PBEsol, harmonic predicts that YRhB₄ (space group Cmmm, #65) has a lowest optical phonon at Γ (negative if imaginary) by PBEsol of 152 cm⁻¹, a highest phonon at Γ without the LO shift by PBEsol of 895 cm⁻¹, a lowest phonon among the waves that double the cell (negative if imaginary) by PBEsol of 105 cm⁻¹, a most imaginary phonon (negative, or 0 if there is none) by PBEsol of 0 cm⁻¹, a top of the phonon spectrum by PBEsol of 905 cm⁻¹ and a mean phonon frequency by PBEsol of 454 cm⁻¹.

r2SCAN+rVV10 predicts that KCuHfTe3 (space group Cmcm) has a density of 6.43 g/cm³, an energy above competing phases of 5 meV/atom and a cohesive energy of 4.11 eV/atom.

r2SCAN+rVV10 gives ScGaP₂S₆ (space group R3, #146) an energy of formation of -0.73 eV per atom.

HSE predicts that Cu₂ZnO₂ (space group I4/mmm, #139) has a calculated least direct gap of 2.43 eV.

r²SCAN gives LiBeN (space group P2₁/c, #14) a quadrupole resonance frequency of ⁷Li of 0.071 MHz and a quadrupole coupling of ⁷Li of 0.139 MHz.

r²SCAN predicts that Y₃BeB₅ (space group P-62m, #189) has a density of 4.74 g/cm³, an energy above competing phases of 52 meV/atom, a cohesive energy of 5.73 eV/atom and a states at Fermi level of 0.38 per eV per atom.

In the lab, KBr (Fm-3m) at ambient pressure shows a Grüneisen parameter of 1.47 (high-temperature harmonic limit, corrected to fixed volume, thermal expansion and bulk modulus). In the lab, KBr (cubic, Fm-3m) at ambient pressure shows a linear thermal expansion coefficient of 43 10⁻⁶/K (single crystal). GGA-PBEsol predicts that rocksalt KBr (space group Fm-3m, #225) (under 3 GPa) (remark: doubtful) has a mean linear thermal expansion coefficient at 300 K of 19.95 10⁻⁶/K and a mean Grüneisen parameter at 300 K of 1.339.

r2SCAN+rVV10 predicts that BaSrCdTe₃ (space group Pnma, #62) has a density of 5.55 g/cm³ and a cohesive energy of 3.69 eV/atom.

DFT-LDA gives B2 RhAl (space group Pm-3m) (at 6 GPa) a volume of 12.5 Å³ per atom.

PET-OMat-S (machine-learned potential) gives TiNbN (space group P3m1, #156) a lowest optical phonon at the zone centre (negative if imaginary) of 162.1 cm⁻¹.

r2SCAN+D3(BJ) predicts that an atomically thin sheet of HfZrTiS₆ (space group R3, #146) (2L) has a calculated smallest direct gap of 1.398 eV.

r2SCAN+rVV10 gives wolframite-type ScTaO₄ a density of 6.95 g/cm³, an energy above competing phases of -74 meV/atom and a cohesive energy of 7.52 eV/atom.

r²SCAN predicts that defect chalcopyrite ZnAl₂Te₄ has a volume of 31.1 Å³ per atom.

r²SCAN gives Y₃AlBr₃ (space group Pm-3m, #221) a density of 4.45 g/cm³, an energy above competing phases of 42 meV/atom, a cohesive energy of 4.20 eV/atom and a states at Fermi level of 0.19 per eV per atom.

r²SCAN gives Tl₂PtF₆ (space group P-3m1, #164) a density of 8.13 g/cm³, an energy above competing phases of -75 meV/atom and a cohesive energy of 3.54 eV/atom.

the Bethe-Salpeter equation (on r2SCAN's bands) gives TiGe2TeF6 (space group P1) a binding energy of the lowest singlet exciton by the Bethe-Salpeter equation of 0.496 eV and a height of the lowest singlet exciton above the lowest triplet of 1.9 meV.